## Cu₄Au₃Zn (space group Immm)
r2SCAN results
optical absorption per unit volume of a small spherical particle in water between 400 and 700 nm: 28 μm²/μm³
optical absorption per unit volume of a small spherical particle in water between 700 and 1350 nm: 1.5 μm²/μm³

## MgNbNi₂ (space group P4/mmm)
r2SCAN results
optical absorption per unit volume of a small spherical particle in water between 400 and 700 nm: 16 μm²/μm³
optical absorption per unit volume of a small spherical particle in water between 700 and 1350 nm: 4.4 μm²/μm³

## CrRuIr₂ (space group P4/mmm)
r2SCAN results
optical absorption per unit volume of a small spherical particle in water between 400 and 700 nm: 6.7 μm²/μm³
optical absorption per unit volume of a small spherical particle in water between 700 and 1350 nm: 3.3 μm²/μm³

## Ba₂Sr₃Ge₃Si₄ (space group P-62m)
r2SCAN results
optical absorption per unit volume of a small spherical particle in water between 400 and 700 nm: 10 μm²/μm³
optical absorption per unit volume of a small spherical particle in water between 700 and 1350 nm: 5.8 μm²/μm³

## BaRhPtBi₂ (space group P2₁/m)
r²SCAN+rVV10 results
optical absorption per unit volume of a small spherical particle in water between 400 and 700 nm: 22 μm²/μm³
optical absorption per unit volume of a small spherical particle in water between 700 and 1350 nm: 6.1 μm²/μm³

## Ca₃Ag₂Sn₃ (space group Cmcm)
r2SCAN results
optical absorption per unit volume of a small spherical particle in water between 400 and 700 nm: 17 μm²/μm³
optical absorption per unit volume of a small spherical particle in water between 700 and 1350 nm: 6.5 μm²/μm³

## ZrMn₂Ge₂ (space group I4/mmm)
r2SCAN results
optical absorption per unit volume of a small spherical particle in water between 400 and 700 nm: 16 μm²/μm³
optical absorption per unit volume of a small spherical particle in water between 700 and 1350 nm: 5.8 μm²/μm³

## Cu₂CoGa (space group P4/mmm)
r2SCAN results
optical absorption per unit volume of a small spherical particle in water between 400 and 700 nm: 16 μm²/μm³
optical absorption per unit volume of a small spherical particle in water between 700 and 1350 nm: 6.7 μm²/μm³